r²SCAN predicts that KCN [Pmmn] has an enthalpy of formation of -0.38 eV per atom. In experiments on KCN (Fm-3m), the formation enthalpy is -113 kJ/mol (298 K). r2SCAN+rVV10 gives C3H4KN3O4 [C2/m] a shortest O–H bond length of 0.97 Å, a shortest N–H bond length of 1.03 Å, a shortest C–O bond length of 1.22 Å, a shortest C–N bond length of 1.34 Å and a shortest K–O bond length of 2.66 Å. HSE06 gives Al1 Cu1 Ni1 [Cmcm] (-1.2% equibiaxial strain in (010)) a theoretical energy gap of 0.00 eV. r2SCAN+rVV10 with HSE06 band edges predicts that a S_Se center in Cs1 Se3 Sn1 [P-1] (most favourable growth environment for this defect, position 2i, (x, y, z) = (0.23, 0.7, 0.21)) has an E_form (E_F at midgap) of 0.05 eV.